At the r2SCAN, quasi-harmonic to first order, at constant pressure, with the electrons' part, if any level, KW2O6 (P4/mmm) shows a heat capacity at constant pressure at 300 K by r2SCAN of 173.7 J/(mol K). According to PET-OMAD-S (machine-learned potential), hexagonal close-packed rhenium (Re) (4 GPa) has an entropy at 298.15 K of 37.02 J/(mol K). When Re (P63/mmc) at ambient pressure is measured, the standard entropy is 36.9 J/(mol K) (298 K).